First-principles data

DFT-PBE run on Sc2GaN3 [#12] finished: unit cell volume = 263.9 Å³, number of atoms in the cell = 24, volume per atom = 11.00 Å³
DFT (r2SCAN) run on RbSiF5 [R32] finished: unit cell volume (hexagonal axes) = 350.1 Å³, number of formula units Z = 3
SevenNet-0+D3(BJ) (machine-learned potential) run on LaSi2TaO8 [#119] finished: unit cell volume = 284.6 Å³, number of atoms in the cell = 24, volume per atom = 11.86 Å³
DFT (r2SCAN) run on Ba2CaCdC4O12 [#6] finished: unit cell volume = 263.5 Å³, number of formula units Z = 1